Calculated properties

GaInTe3 in Cc, No. 9 | r²SCAN | volume of the conventional unit cell (Z = 4): 692.6 Å³
Ga3AuSc2 in P3m1, No. 156 | SOGGA | volume of the conventional unit cell: 106.0 Å³ | number of atoms in the cell: 6 | volume per atom: 17.67 Å³
Na2PdSb2 in Cmcm | r²SCAN+rVV10 | volume of the conventional unit cell: 522.8 Å³ | number of atoms in the cell: 20
Pd6VTiSc4 in C2/m, No. 12 | PET-OMat-S (machine-learned potential) | volume of the conventional unit cell: 417.6 Å³ | number of formula units Z: 2 | volume per atom: 17.40 Å³
Mn3Al in I4/mmm | r²SCAN | volume of the conventional unit cell: 107.0 Å³ | number of atoms in the cell: 8
Pb2Sn2SeS3 in P4/mmm, No. 123 | LDA | volume of the conventional unit cell: 195.7 Å³ | number of formula units Z: 1
Al2TeSe in R3m, No. 160 | PBE+D3(BJ) | volume of the conventional unit cell (hexagonal axes): 328.5 Å³ | number of atoms in the cell: 12
NbTaCd4O9 in P3c1, No. 158 | PBEsol | volume of the conventional unit cell: 389.3 Å³ | number of atoms in the cell: 30 | volume per atom: 12.98 Å³
TiS2Br2 in C2/m, No. 12 | r²SCAN+D3(BJ) | volume of the conventional unit cell: 480.0 Å³ | number of atoms in the cell: 20
HfNi4S4 in I-42m | r²SCAN | volume of the conventional unit cell: 295.7 Å³ | number of formula units Z: 2 | volume per atom: 16.43 Å³
AuRh in I41/amd, No. 141 | vdW-DF | volume of the conventional unit cell: 137.2 Å³ | number of atoms in the cell: 8
SnCdS3 in R-3, No. 148 | HSE06+D3(BJ) | volume of the conventional unit cell (hexagonal axes): 640.3 Å³ | number of atoms in the cell: 30
MgCa3PAsI2 in Pm, No. 6 | r²SCAN | volume of the conventional unit cell: 236.2 Å³ | number of formula units Z: 1
Au4LiNa in F-43m, No. 216 | r²SCAN | volume of the conventional unit cell (24 atoms): 471.6 Å³ | volume per atom: 19.65 Å³
Mg3Pb3Se5Te in P3m1 | r²SCAN | volume of the conventional unit cell: 395.4 Å³ | number of formula units Z: 1
CuAlSeTe in I212121 | vdW-DF2 | volume of the conventional unit cell (16 atoms): 437.2 Å³ | volume per atom: 27.32 Å³
LiBSe2 in I-42d | LDA | volume of the conventional unit cell (16 atoms): 271.1 Å³
CrTaC2 in R-3m, No. 166 | MACE-MPA-0 (machine-learned potential) | volume of the conventional unit cell (hexagonal axes): 116.6 Å³ | number of atoms in the cell: 12
VMgS2 in C2/m, No. 12 | r²SCAN | volume of the conventional unit cell (Z = 2): 134.8 Å³
BiCaRb in Pnma, No. 62 | r²SCAN+rVV10 | volume of the conventional unit cell: 468.8 Å³ | number of atoms in the cell: 12
Al3Ni in Cmcm, No. 63 | BLYP | volume of the conventional unit cell (Z = 4): 246.4 Å³ | volume per atom: 15.40 Å³
TiCl4 in P2/c, No. 13 | PBE+D3(BJ) | volume of the conventional unit cell: 248.0 Å³ | number of atoms in the cell: 10
GeSc2Te4 in I-4m2 | PET-MAD-S 1.6 (machine-learned potential) | volume of the conventional unit cell (14 atoms): 413.4 Å³ | volume per atom: 29.53 Å³
Ta3Fe4AlSb2 in Imm2 | r²SCAN | volume of the conventional unit cell (20 atoms): 309.0 Å³